First-principles data

formula	method	elastic stiffness constant C44 [GPa]	elastic stiffness constant C55 [GPa]	elastic stiffness constant C66 [GPa]	elastic stiffness constant C15 [GPa]	elastic stiffness constant C25 [GPa]	elastic stiffness constant C35 [GPa]
monoclinic LuAM	r²SCAN	72.9	76.1	75.8	10.5	-3.4	5.6